{"formula": "La6Sn2GeTe3", "sg": "C2/m", "xc": "r2SCAN+rVV10", "states at the Fermi level per eV per atom of its element (La 5d)": 0.14, "states at the Fermi level per eV per atom of its element (La 4f)": 0.028, "states at the Fermi level per eV per atom of its element (Sn 5s)": 0.00, "states at the Fermi level per eV per atom of its element (Sn 5p)": 0.25, "states at the Fermi level per eV per atom of its element (Ge 4s)": 0.00, "states at the Fermi level per eV per atom of its element (Ge 4p)": 0.11}
{"formula": "Ti6IrSn2", "sg": "P-62m", "xc": "r²SCAN", "states at the Fermi level per eV per atom of its element (Ti 3d)": 0.59, "states at the Fermi level per eV per atom of its element (Ir 5d)": 0.26, "states at the Fermi level per eV per atom of its element (Sn 5s)": 0.007, "states at the Fermi level per eV per atom of its element (Sn 5p)": 0.11}